{"compound": "ZnAlSbSe", "space_group": "R3m, No. 160", "method": "MACE-MPA-0 (machine-learned potential)", "unit cell volume (hexagonal axes, 12 atoms) [Å³]": 324.1}
{"compound": "Zr3B4", "space_group": "Immm, No. 71", "method": "DFT-r2SCAN", "unit cell volume [Å³]": 169.8, "number of atoms in the cell": 14}
{"compound": "MgGa2Ge2", "space_group": "I4/mmm, No. 139", "method": "DFT-PBEsol", "unit cell volume [Å³]": 200.8, "number of formula units Z": 2}
{"compound": "AsS2", "space_group": "C2/m, No. 12", "method": "rVV10", "unit cell volume [Å³]": 534.8, "number of formula units Z": 8}